RPA+ on HSE06's orbitals gives diffusion of interstitial O in YF3 (orthorhombic, q=0) (remark: In earlier runs, with structures that HSE06 relaxed itself, its barrier was 0.74 eV, so r2SCAN's may not suit this or the later methods; this method missed its lab check) a migration barrier in all three dimensions of 0.85 eV.

r²SCAN predicts that diffusion of interstitial S in LaAlO3 [R-3c] (rhombohedral, q=-2) has an energy barrier for three-dimensional migration of 2.24 eV.

RPA+ on r2SCAN's orbitals predicts that diffusion of interstitial C in SiO2 (α-quartz, q=0) (remark: The r2SCAN search in 72 sites also met a path whose top is at only about 2.5 eV; The lowest form's or the saddle's largest moves, in the smaller cell and then in HSE06, add up to over 0.8 Å, so HSE06's value is less sure; this method missed its lab check) has a migration barrier in all three dimensions of 3.26 eV.

r²SCAN predicts that vacancy-mediated Mg diffusion on the Al sublattice in Al2O3 (θ-phase, q=-4) (remark: this method missed its lab check) has a migration barrier along [0 1 0] of 2.54 eV.

CCSD(T) embedded in RPA+ predicts that vacancy-mediated S diffusion on the P sublattice in InP (q=+2) (remark: The guest and the vacancy have formal charges of one sign, so they may repel, and be kept together only by the definition; The program warned of gap_may_close; The region's orbitals weren't clearly set apart from the rest in both structures, so the two regions may not be alike; The program warned of embedding_orbital_count_uncertain and gap_may_close; this method missed its lab check) has a migration barrier in all three dimensions of 2.28 eV.

r2SCAN on a learned potential's paths gives diffusion of interstitial Mg in ordered Mg0.125Zn0.875Se [F-43m] (ion charge: 2, path: the easiest) an activation barrier for hopping of 0.80 eV.

r²SCAN gives V_Ca migration in CaO (q=-2) (remark: not checked against measurements) an energy barrier of the shortest elementary jump (3.39 Å) of 2.02 eV.

r2SCAN+U on a learned potential's paths gives Ni migration by the vacancy mechanism in La2NiO4 [Cmce] (charge: 2, path: the easiest) an activation barrier for hopping of 4.40 eV.

r2SCAN on a learned potential's paths predicts that V_La migration in LaInO3 [P63cm] (ion charge: 3, path: the easiest) has an activation barrier for hopping of 2.64 eV.

RPA+ on r2SCAN's orbitals predicts that diffusion of interstitial W in Si (q=0) (remark: At the highest saddle the closed shell isn't the lowest electronic state; If the spin changes on the way, to 2 unpaired electrons, the barrier in r2SCAN could be as low as 2.33 eV; If the spin changes on the way, to 2 unpaired electrons, the barrier in HSE06 could be as low as 2.27 eV; If the spin changes on the way, to 4 unpaired electrons, the barrier in r2SCAN in the smaller cell could be as low as 2.49 eV; r2SCAN's gap at that k-point is only 0.19 eV in one structure, and the RPA is unsure at small gaps) has a migration barrier in all three dimensions of 2.62 eV.

RPA+ on r2SCAN's orbitals gives B migration by the interstitial mechanism in AlN (wurtzite, charge -1, unpaired electrons: 2) (remark: If the spin changes on the way, to 0 unpaired electrons, the barrier in r2SCAN could be as low as 0.70 eV; In HSE06 the form with 0 unpaired electrons is 0.08 eV lower, and its own barrier is 0.64 eV; this method missed its lab check) an E_mig (within the (0 0 1) plane) of 1.97 eV.

HSE06 on a learned potential's paths gives Ca migration by the vacancy mechanism in CaTi2O4 [Cmcm] (charge: 2, path: the easiest) an activation barrier for hopping of 1.55 eV.

HSE06 on a learned potential's paths gives V_O migration in ordered Ba0.5Sr0.5TiO3 [I4mm] (ion charge: -2, path: the easiest) an activation barrier for hopping of 0.40 eV.

CCSD(T) embedded in RPA+ gives V_Cl migration in LiCl (rock-salt, q=+1) an energy barrier of the shortest elementary jump (3.61 Å) of 0.74 eV.

HSE06 gives diffusion of interstitial Zn in ordered Si0.5Ge0.5 (ordered zinc-blende, q=+2) a migration barrier in all three dimensions of 0.39 eV.

HSE06 predicts that diffusion of interstitial Mn in SnO [P4/nmm] (tetragonal, q=+2, unpaired electrons: 5) has an E_mig within the (0 0 1) plane of 0.51 eV.

CCSD(T) embedded in RPA+ gives Ni migration by the interstitial mechanism in MgO (rock-salt, charge +2, unpaired electrons: 2) (remark: this method missed its lab check) a migration barrier in all three dimensions of 0.35 eV.

RPA+ on HSE06's orbitals gives diffusion of interstitial Ag in InGaZnO4 (ordered crystalline, q=+1) (remark: this method missed its lab check) a migration barrier along [0 1 0] of 0.36 eV.

HSE06 on a learned potential's paths gives V_Sr migration in Sr2PdZrO6 [P21/c] (ion charge: 2, path: the easiest) an activation barrier for hopping of 3.13 eV.

HSE06 on a learned potential's paths gives In migration by the vacancy mechanism in In3GaSb4 [P-43m] (charge: 3, path: the easiest) an activation barrier for hopping of 1.51 eV.

r²SCAN predicts that vacancy-mediated Cl diffusion on the Se sublattice in ZnSe (q=+1) has an energy barrier for three-dimensional migration of 2.23 eV.

HSE06 predicts that Mn migration by the interstitial mechanism in C (diamond-cubic, charge 0, unpaired electrons: 1) (remark: If the spin changes on the way, to 3 unpaired electrons, the barrier in r2SCAN could be as low as 1.38 eV; If the spin changes on the way, to 3 unpaired electrons, the barrier in HSE06 could be as low as 0.82 eV) has a migration barrier in all three dimensions of 1.34 eV.

CCSD(T) embedded in RPA+ predicts that vacancy-mediated S diffusion on the As sublattice in BAs (zinc-blende, q=0) (remark: In r2SCAN the search met a form with two or more host atoms on other elements' sites, 4.0 eV under the path's top; The program warned of excitonic_instability at the lowest form or on the highest hop, so an electronic state may not be the lowest; At the highest saddle the closed shell isn't the lowest electronic state; HSE06's own value at that k-point differs by 0.63 eV from that with the cell's usual sampling, so the defect's levels disperse or its state differs; The program warned of gap_may_close; The region's orbitals weren't clearly set apart from the rest in both structures, so the two regions may not be alike; The program warned of embedding_orbital_count_uncertain and gap_may_close; this method missed its lab check) has a migration barrier in all three dimensions of 6.11 eV.

HSE06 on a learned potential's paths predicts that diffusion of interstitial Se in ordered Cd0.25Zn0.75Se [P-43m] (path: the easiest) has an activation barrier for hopping of 0.17 eV.